DFT results

amorphous Sb0.36Te0.42Se0.22 / r2SCAN+rVV10 (remark: a learned potential made the glass) / vibrational entropy (300 K) 5.88 k_B per atom / zero-point energy 18.3 meV/atom
RbNa2Si17 (space group Fd-3m, no. 227) / r2SCAN / formation energy relative to the convex hull 0.0 meV/atom / cohesive energy Ec 4.16 eV atom⁻¹ / total density of states (TDOS) at EF 0.26 per eV per atom / unrenormalised electronic heat capacity coefficient 12.4 mJ/(mol K²) / crystallographic density Dx 2.52 g/cm3
CaGaAl (space group C2/m, no. 12) / r2SCAN / formation energy relative to the convex hull 12 meV/atom / cohesive energy Ec 3.31 eV atom⁻¹ / total density of states (TDOS) at EF 0.27 per eV per atom / unrenormalised electronic heat capacity coefficient 1.92 mJ/(mol K²) / crystallographic density Dx 3.50 g/cm3
Ca4LaPd5 (space group P4/mmm) / r2SCAN / formation energy relative to the convex hull 25 meV/atom / cohesive energy Ec 3.97 eV atom⁻¹ / total density of states (TDOS) at EF 0.32 per eV per atom / unrenormalised electronic heat capacity coefficient 7.6 mJ/(mol K²) / crystallographic density Dx 6.21 g/cm3
RuCu3Ni2 (space group P3m1, no. 156) / PBEsol+DMFT / electronic specific heat coefficient 40.344 mJ/(mol K²)
CaSn (space group I4/mmm) / r2SCAN / formation energy relative to the convex hull 43 meV/atom / cohesive energy Ec 3.38 eV atom⁻¹ / total density of states (TDOS) at EF 0.34 per eV per atom / unrenormalised electronic heat capacity coefficient 1.62 mJ/(mol K²) / crystallographic density Dx 4.72 g/cm3 / formation enthalpy with spin-orbit coupling -0.708 eV atom⁻¹; vs expt.: CaSn (Cmcm): formation enthalpy -38 kcal/mol (298 K)
CaCu3Sn4O12 (space group Im-3, no. 204) / a learned potential, harmonic, at constant volume, without any electrons' part, on a structure that the potential relaxed and DFT didn't / lattice specific heat Cv at 298 K (harmonic phonons, ML potential) 378 J/(mol K)
ordered W0.5Mo0.5Ge2 (space group Cmmm, no. 65) / PBEsol+DMFT / electronic specific heat coefficient 1.518 mJ/(mol K²)
RbTlMgF4 (space group I4mm) / r2SCAN / CV at 50 K 51.8 J/(mol K) / CV at 100 K 96.6 J/(mol K) / CV at 200 K 140.7 J/(mol K) / CV at 298 K 156.8 J/(mol K) / CV at 600 K 170.1 J/(mol K) / CV at 1000 K 172.9 J/(mol K)
Hf2N2S (space group P63/mmc, no. 194) / r2SCAN / vib. entropy (50 K) 7.5 J/(mol K) / vib. entropy (100 K) 28.5 J/(mol K) / vib. entropy (200 K) 71.5 J/(mol K) / vib. entropy (298 K) 107.0 J/(mol K) / vib. entropy (600 K) 182.5 J/(mol K) / vib. entropy (1000 K) 243.5 J/(mol K)
ScAgAu2Ga2 (space group P-3m1, no. 164) / r2SCAN / formation energy relative to the convex hull 31 meV/atom / cohesive energy Ec 3.70 eV atom⁻¹ / total density of states (TDOS) at EF 0.49 per eV per atom / unrenormalised electronic heat capacity coefficient 6.96 mJ/(mol K²) / crystallographic density Dx 10.74 g/cm3 / formation enthalpy with spin-orbit coupling -0.476 eV atom⁻¹
actinium trichloride (AcCl3) (space group P63/m, no. 176) / r2SCAN+rVV10 / vib. entropy (50 K) 18.0 J/(mol K) / vib. entropy (100 K) 52.8 J/(mol K) / vib. entropy (200 K) 108.8 J/(mol K) / vib. entropy (298 K) 146.0 J/(mol K) / vib. entropy (600 K) 214.0 J/(mol K) / vib. entropy (1000 K) 264.4 J/(mol K)